{"compound": "CuTi2O2(PO4)2", "space_group": "P21/c, No. 14", "system": "(100) slab, half a layer of Cu termination above O", "method": "r²SCAN", "calculated energy gap at the surface [eV]": 1.49}
{"compound": "SrZn2F6", "space_group": "P-31m, No. 162", "system": "(11-20) slab, 2 F termination above F", "method": "r²SCAN", "calculated energy gap at the surface [eV]": 4.94}
{"compound": "6H-ZnS", "system": "(10-10) slab, ZnS termination above ZnS", "method": "r²SCAN", "calculated energy gap at the surface [eV]": 0.38}
{"compound": "BaZrV2O8", "space_group": "P-3m1", "system": "(0001) surface, ending in half a plane of Ba over O", "method": "r²SCAN", "calculated energy gap at the surface [eV]": 3.32}